Nb2AsP (Pc, No. 7) by DFT (r2SCAN) => cell volume 134.2 Å³, number of atoms in the cell 8, volume per atom 16.78 Å³
Pt2AuAg (P2/m) by DFT-PBEsol => cell volume 62.97 Å³, number of formula units Z 1
GdAuAl4Ge2 (R-3m) by SevenNet-l3i5 (machine-learned potential) => cell volume (hexagonal axes) 488.5 Å³, number of atoms in the cell 24
MgTaIr2 (P4/mmm) by DFT (r2SCAN) => cell volume 62.40 Å³, number of atoms in the cell 4
Ti2Ru2In (P4/mbm) by DFT (r2SCAN) => cell volume 163.3 Å³, number of atoms in the cell 10
Sr2RuZnO6 (C2/m, No. 12) by MACE-MPA-0 (machine-learned potential) => cell volume (Z = 2) 255.9 Å³
RuFeTe4 (P2/m, No. 10) by MACE-MPA-0 (machine-learned potential) => cell volume 134.8 Å³, number of formula units Z 1
Mg2Nb3W5 (R-3m) by DFT (r2SCAN) => cell volume (hexagonal axes, 30 atoms) 508.8 Å³, volume per atom 16.96 Å³
AlPO3Se (P1, No. 1) by DFT-PBEsol => cell volume (Z = 1) 108.0 Å³
EuCo2B2 (I4/mmm, No. 139) by DFT (r2SCAN) => cell volume 128.2 Å³, number of atoms in the cell 10
K2TiO3 (Cmcm) by r²SCAN+rVV10 => cell volume (24 atoms) 373.7 Å³, volume per atom 15.57 Å³
TiS2 (P-3m1, No. 164) by PBE+D3(BJ) => cell volume (Z = 1) 53.97 Å³